Calculated properties

EAM (force field) gives Cu₅Co in Cmmm, no. 65 a cell volume V of 140.5 Å³ and a number of formula units Z of 2.
DFT-r2SCAN gives WMnAg₂O₆ in Fm3̄m, no. 225 a unit cell volume (Z = 4) of 438.8 Å³.
DFT-r2SCAN predicts that Nb₃AgO₈ in C2/c, no. 15 has a unit cell volume of 602.5 Å³ and a number of formula units Z of 4.
DFT-r2SCAN predicts that ZrHf₃N₄ in Imm2, no. 44 has a volume of the conventional unit cell of 186.4 Å³, a number of atoms in the cell of 16 and a volume per atom of 11.65 Å³.
SevenNet-0 (machine-learned potential) gives GaIn₂La₆Ge in F222, no. 22 a cell volume V of 1224 Å³ and a number of formula units Z of 4.
rVV10 predicts that PtSnHfSe₆ in P312, no. 149 has a cell volume of 233.0 Å³, a number of formula units Z of 1 and a volume per atom of 25.89 Å³.
DFT-r2SCAN gives K2LiNbO4 in Amm2 a conventional cell volume of 247.0 Å³ and a number of formula units Z of 2.
SevenNet-l3i5 (machine-learned potential) gives SiO₂ in I4₁/amd, no. 141 a volume of the conventional unit cell (Z = 4) of 105.9 Å³.
DFT-r2SCAN gives NbTaTi₂C₄ in Pmmm, no. 47 a unit cell volume (8 atoms) of 85.57 Å³ and a volume per atom of 10.70 Å³.
DFT-r2SCAN predicts that CuIrHf₂ in Fm3̄m, no. 225 has a unit cell volume of 274.2 Å³ and a number of atoms in the cell of 16.
rev-vdW-DF2 predicts that WReTe₄ in P6̄m2, no. 187 has a cell volume (Z = 1) of 158.5 Å³.
CHGNet 0.3.0 (machine-learned potential) gives Ni₃PtCo₃ in P6₃/m, no. 176 a unit-cell volume (14 atoms) of 163.0 Å³.
r2SCAN+rVV10 gives Co₃Ir₆Sc₂Zr in C2/m, no. 12 a volume of the unit cell of 351.2 Å³, a number of formula units Z of 2 and a volume per atom of 14.63 Å³.
DFT-r2SCAN predicts that zinc-blende AlAs has a unit cell volume of 183.0 Å³ and a number of formula units Z of 4.
r2SCAN0 predicts that Ag₂GeS₃ in Cmc2₁, no. 36 has a cell volume (24 atoms) of 536.9 Å³ and a volume per atom of 22.37 Å³.
DFT-PBE gives TiGeSi in C2/c, no. 15 a unit cell volume (Z = 4) of 182.0 Å³.
DFT-r2SCAN predicts that TiZrC in Imma, no. 74 has a unit cell volume of 369.8 Å³ and a number of formula units Z of 8.
MACE-MPA-0 (machine-learned potential) gives RhTi₂Si₂ in P4/mbm, no. 127 a unit cell volume (Z = 2) of 145.4 Å³.
r2SCAN+rVV10 predicts that Ti₂HfTe₆ in P3̄1m, no. 162 has a volume of the unit cell of 256.2 Å³ and a number of atoms in the cell of 9.
DFT-r2SCAN gives PSb in R3m, no. 160 a unit-cell volume (hexagonal axes, Z = 3) of 141.9 Å³.
PET-OMAD-S (machine-learned potential) predicts that Pb4SeTe3 in R-3m has a volume of the conventional unit cell (hexagonal axes) of 771.5 Å³ and a number of formula units Z of 3.
DFT-r2SCAN gives Al₄Ga₄Fe₄Zr in I4/mmm, no. 139 a volume of the conventional unit cell of 367.6 Å³ and a number of atoms in the cell of 26.
DFT-HSE06 predicts that Y₂BaS₄ in Pnma, no. 62 has a unit cell volume of 718.5 Å³ and a number of atoms in the cell of 28.
DFT-r2SCAN predicts that Ga₃AuSc₄ in Pmm2, no. 25 has a unit cell volume of 158.0 Å³ and a number of atoms in the cell of 8.